First-principles data

Q: What does WC give for Sr2MnZnO2S2 (P3m1) (remark: other calculations of this phase find no net moment)?
A: The total magnetic moment per formula unit is 5.00 μB.

Q: What does r²SCAN give for Mg3P2 (Pn-3m)?
A: The total magnetic moment per formula unit is 0.00 μB.

Task: estimate the TASK result for CoPt$_6$Pd$_5$ (Cmmm, orthorhombic) (remark: another spin order may be lower).
Answer: total magnetic moment per formula unit 6.44 μB

Q: What does HSE give for chalcopyrite CuInTe$_2$?
A: The total magnetic moment per formula unit is 0.00 μB.

Task: estimate the r2SCANh result for ilmenite-type MgGeO3 (R-3).
Answer: total magnetic moment per formula unit 0.00 μB

Q: What does r2SCAN+U give for SrBiCr$_2$O$_6$ (P1, triclinic)?
A: The total magnetic moment per formula unit is 0.00 μB.

Q: What does GGA-PBEsol give for MoRhCo6 (P4/mmm) (remark: doubtful; another spin order may be lower)?
A: The total magnetic moment per formula unit is 5.93 μB.

Task: estimate the r2SCAN+U result for LiV$_4$O$_{10}$ (Pmn2$_1$, orthorhombic).
Answer: total magnetic moment per formula unit 0.00 μB

Q: What does r²SCAN give for Cr$_3$CN (Cmcm, orthorhombic)?
A: The total magnetic moment per formula unit is 0.00 μB.

Task: estimate the HSE result for Y$_{16}$C$_7$NS$_8$ (P$\bar{1}$, triclinic).
Answer: total magnetic moment per formula unit 0.00 μB

Task: estimate the r²SCAN result for TiReN3 (Cmcm).
Answer: total magnetic moment per formula unit 0.00 μB

Task: estimate the r²SCAN result for EuIrSn2 (Cmcm) (remark: other calculations of this phase find no net moment).
Answer: total magnetic moment per formula unit 6.92 μB

Q: What does r²SCAN give for Zn$_2$InNbN$_4$ (Pmn2$_1$, orthorhombic)?
A: The total magnetic moment per formula unit is 0.00 μB.

Q: What does r²SCAN give for Rb$_2$Np$_3$O$_{10}$ (I4/mmm, tetragonal)?
A: The total magnetic moment per formula unit is 0.00 μB.

Task: estimate the r2SCAN+rVV10 result for Rb$_{10}$CdBr$_{12}$F$_{48}$ (P422, tetragonal).
Answer: total magnetic moment per formula unit 0.00 μB

Q: What does HISS give for NiCo2GeSi2 (P4mm) (remark: another spin order may be lower)?
A: The total magnetic moment per formula unit is 1.83 μB.

Q: What does HSE give for Mn$_2$Pb$_3$Se$_2$Te$_3$ (R3m, rhombohedral) (remark: not the ground state)?
A: The total magnetic moment per formula unit is 10.0 μB.

Task: estimate the vdW-DF-cx result for CdCl2-type CoCl2 (R-3m) (remark: other calculations of this phase find no net moment).
Answer: total magnetic moment per formula unit 3.0 μB

Q: What does r²SCAN give for Fr$_2$MgZn$_3$F$_{12}$ (R$\bar{3}$m, rhombohedral)?
A: The total magnetic moment per formula unit is 2.00 μB.

Task: estimate the r²SCAN result for Hf$_2$SnB (P6$_3$/mmc, hexagonal).
Answer: total magnetic moment per formula unit 0.00 μB

Q: What does GGA-PBE give for PdPb$_5$Bi$_4$ (I$\bar{4}$, tetragonal)?
A: The total magnetic moment per formula unit is 0.00 μB.

Task: estimate the r2SCAN+rVV10 result for NiScAlS$_4$ (Pnma, orthorhombic).
Answer: total magnetic moment per formula unit 0.00 μB

Task: estimate the r2SCAN+D4 result for SbAsS$_3$ (Pna2$_1$, orthorhombic).
Answer: total magnetic moment per formula unit 0.00 μB

Q: What does r²SCAN give for Sr$_2$Co$_2$O$_5$ (P4/mmm, tetragonal) (remark: other calculations of this phase find no net moment)?
A: The total magnetic moment per formula unit is 6.57 μB.

Task: estimate the r2SCAN+rVV10 result for TlCuTe4 (P212121).
Answer: total magnetic moment per formula unit 0.00 μB

Task: estimate the r²SCAN result for Ba$_3$Fe$_{10}$SnO$_{20}$ (C2/m, monoclinic).
Answer: total magnetic moment per formula unit 0.00 μB

Task: estimate the DFT-LDA result for TiAl3-type VPt$_3$.
Answer: total magnetic moment per formula unit 0.00 μB

Task: estimate the r2SCAN+rVV10 result for Pm$_6$HgS$_4$ (Cmcm, orthorhombic) (remark: 4f moments left out; the magnetic order is undecided).
Answer: total magnetic moment per formula unit 0.8 μB

Task: estimate the r2SCAN+rVV10 result for CePH (P6$_3$/mmc, hexagonal).
Answer: total magnetic moment per formula unit 0.00 μB

Task: estimate the r²SCAN result for Ba3Ga3NbSi2O14 (P321).
Answer: total magnetic moment per formula unit 0.00 μB

Q: What does r²SCAN give for LaV$_2$Fe$_9$ (R$\bar{3}$m, rhombohedral)?
A: The total magnetic moment per formula unit is 16.10 μB.

Task: estimate the r2SCAN+rVV10 result for filled skutterudite CeRu₄Sb₁₂ (remark: in its own antiferromagnetic order).
Answer: total magnetic moment per formula unit 0.00 μB